Task: estimate the r²SCAN+rVV10 result for CaSrSb (I4/mmm).
Answer: volume of the conventional unit cell (Z = 4) 409.0 Å³ and volume per atom 34.08 Å³

Q: What does r²SCAN give for NiSmSi$_{2}$ (Cmcm)?
A: The volume of the conventional unit cell (Z = 4) is 267.4 Å³ and the volume per atom is 16.71 Å³.

Task: estimate the r²SCAN+rVV10 result for Y8Si3PTe4 (R-3m).
Answer: volume of the conventional unit cell (hexagonal axes, 48 atoms) 1289 Å³ and volume per atom 26.86 Å³

Q: What does r²SCAN+rVV10 give for ScSO$_{4}$Cl (P4/nmm)?
A: The volume of the conventional unit cell (Z = 2) is 211.3 Å³.